DFT results

dysprosium hafnium sulfide Dy2HfS5 in Pnma by r2SCAN => average Bader volume per Dy atom 15.2 Å3, average Bader volume per Hf atom 12.1 Å3, average Bader volume per S atom 23.7 Å3
potassium sodium magnesium antimonide KNaMg2Sb2 in P4mm by r2SCAN+rVV10 => average Bader volume per K atom 22.6 Å3, average Bader volume per Na atom 12.3 Å3, average Bader volume per Mg atom 7.6 Å3, average Bader volume per Sb atom 63.2 Å3
YSc12Zr5 intermetallic in C2/m by r2SCAN => average Bader volume per Y atom 21.1 Å3, average Bader volume per Sc atom 20.5 Å3, average Bader volume per Zr atom 35.9 Å3
Ir6CuGa5 intermetallic in Cmmm by r2SCAN => average Bader volume per Ir atom 17.7 Å3, average Bader volume per Cu atom 9.8 Å3, average Bader volume per Ga atom 9.6 Å3
CaPd6Al4 intermetallic in P-6m2 by r2SCAN => average Bader volume per Ca atom 13.4 Å3, average Bader volume per Pd atom 22.3 Å3, average Bader volume per Al atom 7.6 Å3
cesium protactinium selenide Cs2PaSe3 in C2/m by r2SCAN+rVV10 => average Bader volume per Cs atom 38.8 Å3, average Bader volume per Pa atom 22.5 Å3, average Bader volume per Se atom 39.6 Å3
La2Ni3ZnP4 in P-4m2 by r2SCAN => average Bader volume per La atom 19.6 Å3, average Bader volume per Ni atom 12.3 Å3, average Bader volume per Zn atom 12.1 Å3, average Bader volume per P atom 18.0 Å3
Mg2ZrFe9 intermetallic in R-3m by r2SCAN => average Bader volume per Mg atom 5.9 Å3, average Bader volume per Zr atom 14.8 Å3, average Bader volume per Fe atom 15.8 Å3
C20H38N2O8 in P-1 by r2SCAN+rVV10 => average Bader volume per C atom 7.4 Å3, average Bader volume per H atom 6.1 Å3, average Bader volume per O atom 14.3 Å3, average Bader volume per N atom 10.8 Å3
francium mercury fluoride FrHgF5 in Imma by r2SCAN => average Bader volume per Fr atom 39.9 Å3, average Bader volume per Hg atom 14.3 Å3, average Bader volume per F atom 16.9 Å3
V3Al2 intermetallic in C2/c by r2SCAN => average Bader volume per V atom 13.7 Å3, average Bader volume per Al atom 14.3 Å3
KO8PdS2 in C2/m by r2SCAN => average Bader volume per K atom 20.3 Å3, average Bader volume per Pd atom 12.4 Å3, average Bader volume per S atom 3.7 Å3, average Bader volume per O atom 15.4 Å3
Mg2HgZnS4 in I-42m by r2SCAN => average Bader volume per Mg atom 6.3 Å3, average Bader volume per Hg atom 25.1 Å3, average Bader volume per Zn atom 13.4 Å3, average Bader volume per S atom 32.4 Å3
potassium praseodymium iridium oxide K2Pr2IrO7 in R-3c by r2SCAN => average Bader volume per K atom 17.8 Å3, average Bader volume per Pr atom 17.4 Å3, average Bader volume per Ir atom 10.3 Å3, average Bader volume per O atom 14.1 Å3
CaO4Se in I41/amd by r2SCAN => average Bader volume per Ca atom 11.5 Å3, average Bader volume per Se atom 8.0 Å3, average Bader volume per O atom 15.7 Å3
Ta2Pd9Zn intermetallic in P4/mmm by r2SCAN => average Bader volume per Ta atom 12.8 Å3, average Bader volume per Pd atom 15.8 Å3, average Bader volume per Zn atom 11.9 Å3
Sc5NiPd2 in Pbam by r2SCAN => average Bader volume per Sc atom 12.5 Å3, average Bader volume per Ni atom 28.9 Å3, average Bader volume per Pd atom 30.8 Å3
Au2PdSn in P4/mmm by r2SCAN => average Bader volume per Au atom 18.9 Å3, average Bader volume per Pd atom 16.7 Å3, average Bader volume per Sn atom 16.7 Å3
Fe2Ni9Ir intermetallic in P4/mmm by r2SCAN => average Bader volume per Fe atom 10.2 Å3, average Bader volume per Ni atom 10.8 Å3, average Bader volume per Ir atom 16.0 Å3
iron palladium selenide Fe2PdSe4 in C2/m by r2SCAN => average Bader volume per Fe atom 10.9 Å3, average Bader volume per Pd atom 16.4 Å3, average Bader volume per Se atom 23.8 Å3
ordered PbTe0.5Se0.5 in R-3m by r2SCAN+rVV10 => average Bader volume per Pb atom 26.6 Å3, average Bader volume per Te atom 39.8 Å3, average Bader volume per Se atom 32.7 Å3
LaAu2Sn intermetallic in Fm-3m by r2SCAN => average Bader volume per La atom 20.2 Å3, average Bader volume per Au atom 25.3 Å3, average Bader volume per Sn atom 23.5 Å3
gold sulfide AuS in C2/c by r2SCAN => average Bader volume per Au atom 21.4 Å3, average Bader volume per S atom 19.2 Å3
BaS3Se in Pnma by r2SCAN+rVV10 => average Bader volume per Ba atom 27.0 Å3, average Bader volume per Se atom 18.3 Å3, average Bader volume per S atom 28.8 Å3